Computed values

Crystal  Space group  Method  Depth of the self-trapped hole's level [eV]  Hole self-trapping energy [eV]
wolframite-type ScTaO<sub>4</sub>  #13  r2SCAN  1.75  0.593